{"formula": "TiGe", "sg": "Fm-3m", "xc": "DFT-LDA", "unit cell volume (8 atoms) [Å³]": 130.6, "volume per atom [Å³]": 16.32}
{"formula": "rankinite (tricalcium disilicate)", "xc": "r²SCAN+rVV10", "unit cell volume [Å³]": 635.0, "number of atoms in the cell": 48, "volume per atom [Å³]": 13.23}
{"formula": "BCuO2", "sg": "I-42d, No. 122", "xc": "GGA-PBEsol", "unit cell volume [Å³]": 127.3, "number of atoms in the cell": 16, "volume per atom [Å³]": 7.955}
{"formula": "rock-salt ZrN", "sg": "Fm-3m", "xc": "SCAN", "cell volume V [Å³]": 95.66, "number of formula units Z": 4}
{"formula": "copper antimony disulfide", "sg": "R-3m, No. 166", "xc": "PET-OMAD-S (machine-learned potential)", "volume of the unit cell (hexagonal axes, Z = 3) [Å³]": 216.1}
{"formula": "BaRbS4Ta", "sg": "P2_1/m, No. 11", "xc": "r²SCAN+rVV10", "conventional cell volume [Å³]": 430.5, "number of atoms in the cell": 14}
{"formula": "TlVWO6", "sg": "Ima2", "xc": "r²SCAN", "cell volume V [Å³]": 532.1, "number of atoms in the cell": 36}
{"formula": "NpPd2Si2", "sg": "I4/mmm, No. 139", "xc": "r²SCAN", "conventional cell volume (10 atoms) [Å³]": 174.1}
{"formula": "C3I6OY7", "sg": "Pmma, No. 51", "xc": "r²SCAN+rVV10", "unit-cell volume [Å³]": 935.7, "number of formula units Z": 2}
{"formula": "HfReTe4", "sg": "P3m1, No. 156", "xc": "rev-vdW-DF2", "unit-cell volume (Z = 1) [Å³]": 166.8, "volume per atom [Å³]": 27.79}
{"formula": "Mg2Zn2STe3", "sg": "Pmm2", "xc": "OFR2", "unit-cell volume [Å³]": 220.8, "number of formula units Z": 1, "volume per atom [Å³]": 27.60}
{"formula": "Li2NaSb", "sg": "Fm-3m, No. 225", "xc": "r²SCAN", "conventional cell volume (Z = 4) [Å³]": 315.7, "volume per atom [Å³]": 19.73}
{"formula": "L12 PrPt3", "sg": "Pm-3m, No. 221", "xc": "GGA-PBEsol", "cell volume (4 atoms) [Å³]": 69.04, "volume per atom [Å³]": 17.26}
{"formula": "Na2O6TiW", "sg": "R3, No. 146", "xc": "GGA-PBE", "conventional cell volume (hexagonal axes, 30 atoms) [Å³]": 349.2}
{"formula": "BiPdRhZn", "sg": "Cmcm, No. 63", "xc": "GGA-PBEsol", "unit cell volume [Å³]": 268.2, "number of formula units Z": 4}
{"formula": "La2O5Se", "sg": "Aem2, No. 39", "xc": "r²SCAN+D3(BJ)", "conventional cell volume [Å³]": 1057, "number of formula units Z": 8}
{"formula": "CsCrAs", "sg": "P4/nmm", "xc": "r²SCAN+rVV10", "volume of the conventional unit cell (Z = 2) [Å³]": 169.3}
{"formula": "GePt2Tb", "sg": "Pnma, No. 62", "xc": "GGA-PBE", "unit cell volume (16 atoms) [Å³]": 298.6, "volume per atom [Å³]": 18.66}
{"formula": "MgCuAl", "sg": "P-62m", "xc": "MS1", "unit cell volume [Å³]": 145.5, "number of formula units Z": 3}
{"formula": "AlLa2LuO6", "sg": "P4/mmm, No. 123", "xc": "r²SCAN", "unit cell volume [Å³]": 130.3, "number of atoms in the cell": 10}
{"formula": "Sr4Zr3O10", "sg": "I4/mmm", "xc": "rigid-ion Morse (force field)", "unit cell volume [Å³]": 509.3, "number of formula units Z": 2, "volume per atom [Å³]": 14.98}
{"formula": "La3EuO4Se2", "sg": "P3m1", "xc": "r²SCAN", "volume of the unit cell [Å³]": 203.0, "number of formula units Z": 1}
{"formula": "Ag8Au3", "sg": "C2/m", "xc": "r²SCAN", "unit-cell volume [Å³]": 381.5, "number of formula units Z": 2}
{"formula": "K2SnBr6", "sg": "P-4", "xc": "r²SCAN+rVV10", "volume of the conventional unit cell (9 atoms) [Å³]": 347.6, "volume per atom [Å³]": 38.62}
{"formula": "Pb3Si2Sn3", "sg": "P3m1, No. 156", "xc": "MACE-MPA-0 (machine-learned potential)", "cell volume [Å³]": 268.5, "number of atoms in the cell": 8}
{"formula": "Ru3Si2W", "sg": "P4/mmm, No. 123", "xc": "GGA-PBEsol", "volume of the conventional unit cell (Z = 1) [Å³]": 77.94}
{"formula": "indium nitride", "sg": "P6_3/mmc, No. 194", "xc": "TPSS", "unit cell volume [Å³]": 52.94, "number of atoms in the cell": 4}
{"formula": "Be3CdS4", "sg": "P-43m", "xc": "HSE", "volume of the unit cell [Å³]": 134.7, "number of formula units Z": 1, "volume per atom [Å³]": 16.83}
{"formula": "chalcopyrite lithium indium telluride", "xc": "DFT-LDA", "volume of the conventional unit cell [Å³]": 497.2, "number of atoms in the cell": 16}
{"formula": "NaCl-type cerium nitride", "xc": "r²SCAN", "cell volume [Å³]": 131.7, "number of formula units Z": 4}
{"formula": "VWAl", "sg": "Cmcm", "xc": "r²SCAN", "volume of the unit cell (Z = 4) [Å³]": 174.0, "volume per atom [Å³]": 14.50}
{"formula": "scheelite lanthanum niobate", "xc": "GGA-PBEsol", "unit-cell volume [Å³]": 332.2, "number of formula units Z": 4}